DFT results

Q: What does r2SCAN+rVV10 with HSE06 band edges give for O vacancy in C19H9F6O3P [R-3c] (in equilibrium with the phases into which the crystal would decompose)?
A: The formation energy with Fermi level in mid gap is 0.72 eV.

Task: estimate the r2SCAN+rVV10 with HSE06 band edges result for a vacant Au site (VAu) in orthorhombic RbAuSe [Cmcm] (at the chemical potential limit most favorable to the defect).
Answer: formation energy with Fermi level in mid gap 0.15 eV